{"formula": "orthorhombic Zn2SnO4(101) [spinel (111)] with a trigonal TiSe2(0001) overlayer", "xc": "r2SCAN+rVV10 with HSE06 band edges", "remark": "this method failed a lab check: a barrier's change between two metals on one substrate", "n-type barrier height [eV]": 1.76, "p-type barrier height [eV]": 1.05}
{"formula": "rhombohedral KErTe2(0001) with a bcc Na(110) overlayer, lattice match 2", "xc": "r2SCAN+rVV10 with HSE06 band edges", "remark": "this method failed a lab check: a barrier's change between two metals on one substrate; 4f levels left out", "n-type barrier height [eV]": 1.10, "p-type barrier height [eV]": 0.548}
{"formula": "cubic Ag3PO4(100) with a rock-salt ThP(100) overlayer", "xc": "r2SCAN+rVV10 with HSE06 band edges", "remark": "this method failed a lab check: a barrier's change between two metals on one substrate", "n-type barrier height [eV]": 0.231, "p-type barrier height [eV]": 1.54}
{"formula": "ErAu on Si(110)", "xc": "r2SCAN with HSE06 band edges", "remark": "this method failed its lab check; 4f levels left out", "n-type barrier height [eV]": 0.51, "p-type barrier height [eV]": 0.61}
{"formula": "LaSi2 on Ga2AsP(001)", "xc": "r2SCAN with HSE06 band edges", "remark": "this method failed a lab check: a barrier's change between two contacts on one III–V crystal; this method failed a lab check: a barrier's change between two nitrides or other such compounds on Si or Ge", "n-type barrier height [eV]": 0.985, "p-type barrier height [eV]": 0.823}
{"formula": "Fm-3m Ag(100) on P-3m1 La2O2S(0001)", "xc": "r2SCAN+rVV10 with HSE06 band edges", "remark": "this method failed a lab check: a barrier's change between two metals on one substrate", "n-type barrier height [eV]": 1.81, "p-type barrier height [eV]": 2.27}
{"formula": "Pm-3m MgPd(111) on P-31m InSiTe3(0001)", "xc": "r2SCAN+rVV10 with HSE06 band edges", "remark": "this method failed a lab check: a barrier's change between two metals on one substrate", "n-type barrier height [eV]": 0.11, "p-type barrier height [eV]": 0.76}
{"formula": "Sb on BP(001)", "xc": "r2SCAN with HSE06 band edges", "remark": "this method failed a lab check: a barrier's change between two contacts on one III–V crystal; this method failed a lab check: a barrier's change between two nitrides or other such compounds on Si or Ge", "n-type barrier height [eV]": 0.74, "p-type barrier height [eV]": 1.21}
{"formula": "hexagonal AlN(10-10) with an antifluorite Ir2P(111) overlayer, lattice match 2", "xc": "r2SCAN+rVV10 with HSE06 band edges", "remark": "this method failed a lab check: a barrier's change between two metals on one substrate", "n-type barrier height [eV]": 3.29, "p-type barrier height [eV]": 2.35}
{"formula": "Ti-ended PbTiO3(100) (tetragonal perovskite type)–Ag(111) interface", "xc": "r2SCAN+rVV10 with HSE06 band edges", "n-type barrier height [eV]": 0.86}
{"formula": "Yb/Ge(001) interface", "xc": "r2SCAN with HSE06 band edges", "n-type barrier height [eV]": 0.261, "p-type barrier height [eV]": 0.392}
{"formula": "KCl(110) (rock salt type)–Ni(111) interface", "xc": "r2SCAN+rVV10 with HSE06 band edges", "n-type barrier height [eV]": 2.55}